DFT results

## Fr3MnF6 (I4/mmm)
r²SCAN+U results
energy above hull: 13 meV/atom
density: 6.22 g/cm³
formation energy with spin-orbit coupling: -2.915 eV/atom

## YCoRh<sub>2</sub>B (P4/mmm)
r2SCAN meta-GGA results
mean Bader charge (Y): 1.72 e
mean Bader charge (Co): -0.06 e
mean Bader charge (Rh): -0.71 e
mean Bader charge (B): -0.24 e

## La<sub>2</sub>Ni<sub>9</sub>Zn (Cmmm)
r2SCAN meta-GGA results
nearest neighbours (Ni–Ni): 2.43 Å
nearest neighbours (Ni–Zn): 2.49 Å
nearest neighbours (La–Ni): 2.83 Å

## Ba<sub>4</sub>CaNb<sub>3</sub>O<sub>12</sub> (Im-3m)
r2SCAN meta-GGA results
colour CIELAB (L*): 42
colour CIELAB (a*): -3
colour CIELAB (b*): -5
colour CIELAB (C*): 6